## a-Hf0.51Sr0.33La0.16Ox
r2SCAN meta-GGA results
remark: a learned potential made the glass
dielectric constant κ (static): 17.816

## a-Ti0.65Hf0.25Y0.1Ox
r2SCAN meta-GGA results
remark: a learned potential made the glass
dielectric constant κ (static): 25.431

## a-As–Sb–Te (25 at.% As, 32 at.% Sb and 43 at.% Te)
r2SCAN meta-GGA results
remark: a learned potential made the glass
dielectric constant κ (static): 45.860

## amorphous Hf57Ti43 oxide
r2SCAN meta-GGA results
remark: a learned potential made the glass
dielectric constant κ (static): 24.422

## a-Ge–Te–Se (37 at.% Ge, 56 at.% Te and 7 at.% Se)
r2SCAN meta-GGA results
remark: a learned potential made the glass
dielectric constant κ (static): 26.881

## a-Hf0.61Si0.23Al0.16Ox
r2SCAN meta-GGA results
remark: a learned potential made the glass
dielectric constant κ (static): 12.742

## amorphous Ga75Mg25 oxide
r2SCAN meta-GGA results
remark: a learned potential made the glass
dielectric constant κ (static): 10.137

## a-Si-Al-La-O-N (cation ratio Si:Al:La = 66:18:16, N/(N+O) = 0.59)
r2SCAN meta-GGA results
remark: a learned potential made the glass
dielectric constant κ (static): 10.529

## a-In0.58Si0.25Mg0.17Ox
r2SCAN meta-GGA results
remark: a learned potential made the glass
dielectric constant κ (static): 10.970

## a-Hf0.58Si0.25Nb0.17Ox
r2SCAN meta-GGA results
remark: a learned potential made the glass
dielectric constant κ (static): 14.090

## a-La0.52Nb0.48Ox
r2SCAN meta-GGA results
remark: a learned potential made the glass
dielectric constant κ (static): 22.253

## a-Ge–Se–S (38 at.% Ge, 57 at.% Se and 5 at.% S)
r2SCAN meta-GGA results
remark: a learned potential made the glass
dielectric constant κ (static): 11.060

## a-Si-Ca-Al-O-N (cation ratio Si:Ca:Al = 62:22:16, N/(N+O) = 0.59)
r2SCAN meta-GGA results
remark: a learned potential made the glass
dielectric constant κ (static): 9.948

## amorphous boron aluminum oxide (Al/(B+Al) = 0.39)
r2SCAN meta-GGA results
remark: a learned potential made the glass
dielectric constant κ (static): 5.09

## amorphous Sn51Zn25In24 oxide
r2SCAN meta-GGA results
remark: a learned potential made the glass
dielectric constant κ (static): 14.7

## a-Si0.53Al0.37La0.1Ox
r2SCAN meta-GGA results
remark: a learned potential made the glass
dielectric constant κ (static): 6.718